DFT results

Q: What does r2SCAN give for Sr2BO6I (No. 6)?
A: The formation energy is -2.1 eV/atom.

Task: estimate the HSE06 result for Mo3Se2S4 (No. 15).
Answer: computed band gap 1.6 eV

Q: What does PBEsol give for In2Cu (No. 140) (at the lattice parameters of AgIn2)?
A: The phonon-limited resistivity at 300 K is 17 μΩ cm.

Q: What does r²SCAN+rVV10 give for MoCrAt6 (R3)?
A: The computed least direct gap is 0.85 eV.

Q: What does PBE give for ThCs2Br6 (No. 225)?
A: The computed band gap is 4.0 eV.

Q: What does PBEsol+DMFT at 600 K, paramagnetic give for V2TiO6 (No. 31) (double counting: following, kelvin: 600)?
A: The gap of the paramagnet by DMFT is 0.5 eV, the paramagnet's largest lasting local moment along one axis by DMFT is 1.0 μB and the largest instantaneous local moment along one axis by DMFT is 1.55 μB.

Q: What does r2SCAN give for Pd3Ni3Ti2 (No. 194)?
A: The root-mean-square Fermi velocity is 2.78 10⁵ m/s.

Task: estimate the PBE result for GaScN2 (No. 166) ((0001)-plane biaxial strain: +2%, cell clamped out of plane).
Answer: computed smallest direct gap 2.250 eV